Simulation summary

formula, space group, theory, real relative permittivity (n² − k²) at 633 nm, ε2 at 633 nm
tetragonal ReRh₂Pt₂, I4/mmm, r2SCAN meta-GGA, -21, 36
tetragonal Hf₂TiPt₉, P4/mmm, r2SCAN meta-GGA, 22, 39
HfZrRuRh, F-43m, r2SCAN meta-GGA, -0.12, 14
Zr2Zn3, P4/mbm, r2SCAN meta-GGA, -2.0, 26
tetragonal BaPtGe₃, I4mm, r2SCAN meta-GGA, 4.0, 17
Cu5Zn4, I4/mmm, r2SCAN meta-GGA, -14, 2.0
monoclinic Pd₈As₂Te, C2/m, r2SCAN meta-GGA, -4.5, 15
orthorhombic BaRuIn₄, Pmma, r2SCAN meta-GGA, 0.55, 22
U2Ru2Sn, P4/mbm, r2SCAN meta-GGA, 2.5, 33
La3Pd4Sb4, Immm, r2SCAN meta-GGA, 3.2, 15
orthorhombic LaSn₂Sb₂, Cmcm, r2SCAN+rVV10, -4.9, 26
tetragonal NdFe₂Si₂, I4/mmm, r2SCAN meta-GGA, 2.1, 14
Sr2Au2In, P4/mbm, r2SCAN meta-GGA, -3.6, 13
orthorhombic Y₂Ag₂Sn₃, Cmcm, r2SCAN meta-GGA, 4.0, 24
monoclinic Pd₈Au₂In, C2/m, r2SCAN meta-GGA, -10, 18
Ni3Ga2Al, P4/mmm, r2SCAN meta-GGA, 1.5, 7.9